According to r2SCAN meta-GGA, monoclinic ReCuSr2N4 [P2_1/m] has an effective electron mass at 2° to the c direction of 0.36 m_e, a m_e*[010] of 0.50 m_e and an effective mass of conduction electrons along a direction inclined 2° to the reciprocal lattice vector a* of 3.8 m_e.
At the r2SCAN meta-GGA level, cubic InAuAg2 [F-43m] shows a per-atom electron population of the occupied In(5p) states of 2.6 and an In 5p-band center vs. E_F (occupied states) of -3.51 eV.
At the r2SCAN meta-GGA level, orthorhombic AlTi3O [Cmcm] shows an average imaginary part of the interband relative permittivity (800–2500 nm) of 34.
At the r2SCAN meta-GGA level, monoclinic Hf4BCS2 [P2/m] shows a DOS(E_F) (with SOC) of 0.29 per eV per atom and a binding energy per atom relative to free atoms (SOC included) of 6.82 eV per atom.
At the r2SCAN+U level, monoclinic V4BaO9 [P2/c] (at 600 K) shows a frequency at 50% cumulative lattice thermal conductivity of 56 cm-1 and a frequency at 90% cumulative lattice thermal conductivity of 278 cm-1.
At the DFT (PBEsol) level, orthorhombic Pd2Nb5Hf [Immm] (+1% biaxial strain in the (100) plane) shows a lowest zone-center optical phonon frequency (negative if imaginary) of 55.52 cm-1.
According to r2SCAN+rVV10, C2H5Cu2N5O5S [P21/c] has a computed band gap of 1.4 eV.
At the r2SCAN meta-GGA level, the (111) cubic AlTi3H surface [Pm-3m] shows an electron work function of 4.4 eV.